- Zr2Se (#58), absolute temperature 600 K: r2SCAN (remark: metallic, and in good metals electrons carry most of the heat; the lattice part leaves out scattering by electrons, so may be too high) lattice thermal conductivity within one 100 nm grain (a) 1.8 W/(m K), lattice thermal conductivity within one 100 nm grain (b) 1.9 W/(m K), lattice thermal conductivity within one 100 nm grain (c) 3.8 W/(m K)
- TiBa2S4 (#62), absolute temperature 300 K: r2SCAN+rVV10 lattice thermal conductivity within one 100 nm grain (a) 0.54 W/(m K), lattice thermal conductivity within one 100 nm grain (b) 0.54 W/(m K), lattice thermal conductivity within one 100 nm grain (c) 0.40 W/(m K)
- LaSeCl (#62), absolute temperature 600 K: r2SCAN+rVV10 lattice thermal conductivity within one 100 nm grain (a) 1.2 W/(m K), lattice thermal conductivity within one 100 nm grain (b) 1.2 W/(m K), lattice thermal conductivity within one 100 nm grain (c) 1.0 W/(m K)
- M-neodymium orthotantalate, absolute temperature 300 K: r2SCAN lattice thermal conductivity within one 100 nm grain (a) 3.7 W/(m K), lattice thermal conductivity within one 100 nm grain (b) 2.6 W/(m K), lattice thermal conductivity within one 100 nm grain (c) 3.9 W/(m K)
- ordered In0.5Ga0.5F3 (#148), absolute temperature 300 K: r2SCAN lattice thermal conductivity within one 100 nm grain (a) 4.3 W/(m K), lattice thermal conductivity within one 100 nm grain (b) 4.3 W/(m K), lattice thermal conductivity within one 100 nm grain (c) 5.6 W/(m K)
- InCuGeSe4 (#82), absolute temperature 300 K: r2SCAN+rVV10 lattice thermal conductivity within one 100 nm grain (a) 2.1 W/(m K), lattice thermal conductivity within one 100 nm grain (b) 2.1 W/(m K), lattice thermal conductivity within one 100 nm grain (c) 3.2 W/(m K)
- double perovskite NbGdSr2O6, absolute temperature 300 K: r2SCAN lattice thermal conductivity within one 100 nm grain (a) 2.0 W/(m K), lattice thermal conductivity within one 100 nm grain (b) 2.0 W/(m K), lattice thermal conductivity within one 100 nm grain (c) 1.9 W/(m K)
- SrNiP2O7 (P21/c), at 300 K: r2SCAN+U lattice thermal conductivity within one 100 nm grain (a) 2.1 W/(m K), lattice thermal conductivity within one 100 nm grain (b) 2.1 W/(m K), lattice thermal conductivity within one 100 nm grain (c) 1.9 W/(m K)
- MnIn4SnS8 (R3m), at 300 K: r2SCAN (remark: metallic, and in good metals electrons carry most of the heat; the lattice part leaves out scattering by electrons, so may be too high) lattice thermal conductivity within one 100 nm grain (a) 1.5 W/(m K), lattice thermal conductivity within one 100 nm grain (b) 1.5 W/(m K), lattice thermal conductivity within one 100 nm grain (c) 1.1 W/(m K)
- SnZrNi2O6 (#146), absolute temperature 300 K: r2SCAN+U lattice thermal conductivity within one 100 nm grain (a) 6.8 W/(m K), lattice thermal conductivity within one 100 nm grain (b) 6.8 W/(m K), lattice thermal conductivity within one 100 nm grain (c) 7.1 W/(m K)
- Ba6Rb2Sb5HO (#140), absolute temperature 300 K: r2SCAN+rVV10 lattice thermal conductivity within one 100 nm grain (a) 0.82 W/(m K), lattice thermal conductivity within one 100 nm grain (b) 0.82 W/(m K), lattice thermal conductivity within one 100 nm grain (c) 0.53 W/(m K)
- CaNi3P4O14 (#14), absolute temperature 600 K: r2SCAN+U lattice thermal conductivity within one 100 nm grain (a) 1.8 W/(m K), lattice thermal conductivity within one 100 nm grain (b) 1.7 W/(m K), lattice thermal conductivity within one 100 nm grain (c) 1.8 W/(m K)
- AgPdInO4 (Imma), at 600 K: r2SCAN lattice thermal conductivity within one 100 nm grain (a) 2.5 W/(m K), lattice thermal conductivity within one 100 nm grain (b) 1.8 W/(m K), lattice thermal conductivity within one 100 nm grain (c) 1.4 W/(m K)
- Be3SrO4 (#190), absolute temperature 600 K: r2SCAN lattice thermal conductivity within one 100 nm grain (a) 5.2 W/(m K), lattice thermal conductivity within one 100 nm grain (b) 5.2 W/(m K), lattice thermal conductivity within one 100 nm grain (c) 4.4 W/(m K)
- AlAgGeSe4 (#82), absolute temperature 300 K: r2SCAN+rVV10 lattice thermal conductivity within one 100 nm grain (a) 1.1 W/(m K), lattice thermal conductivity within one 100 nm grain (b) 1.1 W/(m K), lattice thermal conductivity within one 100 nm grain (c) 1.2 W/(m K)
- CaZnGeO4 (Cmcm), at 600 K: r2SCAN lattice thermal conductivity within one 100 nm grain (a) 3.4 W/(m K), lattice thermal conductivity within one 100 nm grain (b) 3.1 W/(m K), lattice thermal conductivity within one 100 nm grain (c) 7.1 W/(m K)
- BaB4Se7 (#31), absolute temperature 300 K: r2SCAN lattice thermal conductivity within one 100 nm grain (a) 1.6 W/(m K), lattice thermal conductivity within one 100 nm grain (b) 2.6 W/(m K), lattice thermal conductivity within one 100 nm grain (c) 2.9 W/(m K)
- Ba3Hf2VO9 (C2/m), at 600 K: r2SCAN+U lattice thermal conductivity within one 100 nm grain (a) 2.6 W/(m K), lattice thermal conductivity within one 100 nm grain (b) 2.5 W/(m K), lattice thermal conductivity within one 100 nm grain (c) 2.5 W/(m K)
- Cr2Sr5N6 (#15), absolute temperature 300 K: r2SCAN lattice thermal conductivity within one 100 nm grain (a) 1.4 W/(m K), lattice thermal conductivity within one 100 nm grain (b) 1.2 W/(m K), lattice thermal conductivity within one 100 nm grain (c) 1.1 W/(m K)
- Ba3OSe2 (#15), absolute temperature 300 K: r2SCAN+rVV10 lattice thermal conductivity within one 100 nm grain (a) 0.50 W/(m K), lattice thermal conductivity within one 100 nm grain (b) 0.52 W/(m K), lattice thermal conductivity within one 100 nm grain (c) 0.60 W/(m K)
- Rh2MnTe2Se2 (#12), absolute temperature 600 K: r2SCAN (remark: metallic, and in good metals electrons carry most of the heat; the lattice part leaves out scattering by electrons, so may be too high) lattice thermal conductivity within one 100 nm grain (a) 0.94 W/(m K), lattice thermal conductivity within one 100 nm grain (b) 2.0 W/(m K), lattice thermal conductivity within one 100 nm grain (c) 1.5 W/(m K)
- MnP2O8 (#15), absolute temperature 600 K: r2SCAN+U lattice thermal conductivity within one 100 nm grain (a) 5.1 W/(m K), lattice thermal conductivity within one 100 nm grain (b) 3.3 W/(m K), lattice thermal conductivity within one 100 nm grain (c) 2.4 W/(m K)
- Sr6YSc(BO3)6 (R-3), at 300 K: r2SCAN lattice thermal conductivity within one 100 nm grain (a) 1.4 W/(m K), lattice thermal conductivity within one 100 nm grain (b) 1.4 W/(m K), lattice thermal conductivity within one 100 nm grain (c) 1.5 W/(m K)
- HfMnSr2S5 (#36), absolute temperature 600 K: r2SCAN lattice thermal conductivity within one 100 nm grain (a) 1.2 W/(m K), lattice thermal conductivity within one 100 nm grain (b) 0.54 W/(m K), lattice thermal conductivity within one 100 nm grain (c) 0.47 W/(m K)